Within DD-RSH-CAM with spin-orbit coupling, BaSn3S4 (Pm) is found to have a calculated band gap of 1.26 eV. Co12Lu2P7 (#174) was studied in r2SCAN+DMFT at 600 K with a fixed double counting, paramagnetic, with an assumed rate for phonons, where its resistivity at 600 K by DMFT equals 197 μΩ cm and its Seebeck coefficient at 600 K by DMFT equals -28.1 μV/K. GaFe2Sc (#51) was studied in DFT (r2SCAN), where its site moments (Sc) equals -0.28 μB and its site moments (Ga) equals -0.05 μB. Zr5S2Se4Te4 (#156) (with the lattice vectors of Pt5S2Se4Te4) was studied in rev-vdW-DF2, where its density of states within about 0.4 eV of the Fermi level equals 0.344 states/eV per atom. An Al dopant on a Hf site in HfBaN2 (#129) (in the growth environment that most promotes this defect) was studied in r2SCAN with HSE06 band edges, where its formation energy with Fermi level at valence band top (charge +1) equals 2.79 eV, its formation energy with Fermi level at valence band top (charge 0) equals 2.17 eV and its formation energy with Fermi level at valence band top (charge -1) equals 2.88 eV. the c-ZrO2 (111) surface (top layer O, then Zr) was studied in DFT (r2SCAN), where its tensile surface stress averaged over directions equals 5.4 N/m. TiFe (Pm-3m) was studied in DFT (r2SCAN), where its highest phonon energy equals 50 meV. Within DFT (PBEsol), Bi5SbAs3Se3 (#8) is found to have a density of 8.522 g/cm³, a mean distance to the nearest neighbour of 2.926 Å, a lattice constant a of 7.213 Å, a lattice constant b of 11.94 Å, a lattice constant c of 7.682 Å and a β of the conventional cell of 106.3 °.